Within LDA, a (0001)-oriented surface of AlCuW (P3112, No. 151) (10.6 Å film) (remark: doubtful: it includes the strain energy of another functional's geometry) is found to have a surface energy of 2.12 J/m2. Within r2SCAN, TeSe2 (R-3m) is found to have a bandgap (r2SCAN, SOC not included) of 0.24 eV. trihafnium tetranitride (Hf3N4) (Pnma, No. 62) was studied in r2SCAN, where its ΔEf equals -1.87 eV atom⁻¹. Within r2SCAN, Ga3Au2IrZrHf2 (Amm2, No. 38) is found to have a spectral reflectance R(λ) at 450 nm of 44 %, a spectral reflectance R(λ) at 550 nm of 47 %, a spectral reflectance R(λ) at 633 nm of 49 % and a spectral reflectance R(λ) at 650 nm of 50 %. Within r2SCAN, AuNiMn (Imm2, No. 44) is found to have a Mn 3d orbital occupancy per atom of 5.6, an occupied Mn 3d band centre relative to EF of -2.92 eV, a Ni 3d orbital occupancy per atom of 8.9, an occupied Ni 3d band centre relative to EF of -1.68 eV, an Au 5d orbital occupancy per atom of 9.7 and an occupied Au 5d band centre relative to EF of -5.11 eV. Within r2SCAN, SrZn(OH)4·H2O (P-1, No. 2) is found to have a hull distance of 0.0 meV/atom, an atomization energy per atom of 3.93 eV atom⁻¹ and a calculated density of 3.06 g/cm^3. Within r2SCAN, AlCuSm (P-62m, No. 189) is found to have an unscreened free-electron (Drude) plasma energy of 3.04 eV, a lowest bare plasma energy over all polarisations of 2.65 eV, a ħω of the lowest plasmon of 13.98 eV, a total solar absorptance of an opaque surface of 43 %, a daylight transmittance of a 10 nm film of 22 % and a hyperbolic window width of 0.00 eV. Zn2HgCdTe4 (R3m, No. 160) was studied in r2SCAN+D3(BJ)-ATM, where its ΔEf equals -0.43 eV atom⁻¹.